DFT results

Zr₂V₂Cu₃AgGa₈ in Fmm2 was studied in MACE-MPA-0 (machine-learned potential), where its volume of the unit cell (Z = 4) equals 1033 Å³.

wurtzite BAs in P63mc was studied in HSE06, where its volume of the unit cell equals 54.28 Å³, its number of atoms in the cell equals 4 and its volume per atom equals 13.57 Å³.

Pt₃HgCd₂ in Cmmm was studied in r²SCAN, where its volume of the unit cell (Z = 2) equals 206.4 Å³ and its volume per atom equals 17.20 Å³.

K₄Na₂TeO₆ in P2₁/c was studied in r²SCAN, where its volume of the unit cell (Z = 2) equals 399.1 Å³.

Within r2SCAN+D4, CdSiAsP in Cc is found to have a volume of the unit cell of 356.5 Å³ and a number of atoms in the cell of 16.

CuAl2 in P21/m was studied in EAM (force field), where its volume of the unit cell equals 91.15 Å³, its number of atoms in the cell equals 6 and its volume per atom equals 15.19 Å³.

V3Re in Fm-3m was studied in LDA, where its volume of the unit cell (Z = 4) equals 206.7 Å³ and its volume per atom equals 12.92 Å³.

La₉C₅₆ in C2/m was studied in r2SCAN+rVV10, where its volume of the unit cell equals 1478 Å³ and its number of formula units Z equals 2.